First-principles data

TiV2Se4 (C2/m) by r2SCAN meta-GGA => u_rms(Ti) along a at 298 K 0.084 angstrom, root mean square displacement (RMSD) of Ti along the crystallographic b axis at 298 K 0.089 angstrom, root mean square atomic displacement (Ti, ∥ c, 298 K) 0.081 angstrom, u_rms(V) along a at 298 K 0.086 angstrom, root mean square displacement (RMSD) of V along the crystallographic b axis at 298 K 0.081 angstrom, root mean square atomic displacement (V, ∥ c, 298 K) 0.091 angstrom
Mg2PdZn5 (I4/mmm) by r2SCAN meta-GGA => volume-normalized absorption cross section of a small nanosphere in water (400–700 nm) 11 μm²/μm³, volume-normalized absorption cross section of a small nanosphere in water (700–1350 nm) 1.9 μm²/μm³
tetragonal ordered Mg0.2Hg0.8S (I-4m2, tetragonal), holes by r²SCAN + spin-orbit coupling (remark: The undoped crystal's own electrons and holes change the coefficient by 10 μV/K or more up to 10¹⁹ per cm³ at 600 K and up to 10¹⁹ at 900 K, and the second set's often at heavier doping and lower temperature too. Those values, of which some even have their sign reversed, hang on the gap, and on giving electrons and holes the same relaxation time. r2SCAN usually makes a gap too narrow) => absolute Seebeck coefficient S(T = 900 K) at doping level N = 1e+18 cm⁻³ -160 uV/K, absolute Seebeck coefficient S(T = 900 K) at doping level N = 1e+19 cm⁻³ 118 uV/K, absolute Seebeck coefficient S(T = 900 K) at doping level N = 1e+20 cm⁻³ 302 uV/K, absolute Seebeck coefficient S(T = 900 K) at doping level N = 1e+21 cm⁻³ 136 uV/K
ThRu2B2 (Fddd) by r2SCAN meta-GGA => shear modulus μ 59.1 GPa, modulus of elasticity in tension 162 GPa, lateral contraction ratio ν 0.37, volumetric mass density 10.2 g/cm3, hydrostatic bulk modulus 202 GPa, A^U 0.85